Computed values

DFT-PBEsol predicts that ordered Ti$_2$CoAl$_{0.5}$Ga$_{2.5}$ in I4mm, tetragonal has an energy of mixing from Ti2CoAl3 and Ti2CoGa3 in the P4/mmm structure of -11.96 meV/atom, a Poisson's ratio (Hill average) of 0.267, a longitudinal speed of sound in a polycrystal of 6.044 km/s, a transverse speed of sound in a polycrystal of 3.407 km/s and an elastic Debye temperature of 468.8 K.